compound & space group & method & result \\
\hline
Pt2Cu3Ga2 & R3m & PET-OMAD-S (machine-learned potential) & unit cell volume (hexagonal axes, Z = 3) 285.4 Å³ \\
CeFe2H6 & P6/mmm & r²SCAN & unit cell volume (9 atoms) 76.59 Å³; volume per atom 8.510 Å³ \\
γ-GaSe & R3m & rev-vdW-DF2 & unit cell volume (hexagonal axes, 12 atoms) 298.9 Å³ \\
VNbCN & R3m, rhombohedral & r²SCAN & unit cell volume (hexagonal axes, 12 atoms) 121.6 Å³ \\